First-principles data

| crystal | space group | case | theory | ΔE vs. the undeformed cell [meV atom⁻¹] | σ (uniaxial, tension positive) [GPa] |
|---|---|---|---|---|---|
| cesium zinc thallium fluoride CsZnTlF$_4$ | I4mm, tetragonal | uniaxial strain ε = +1% along [001] | GGA-PBEsol | 0.014 | 0.323 |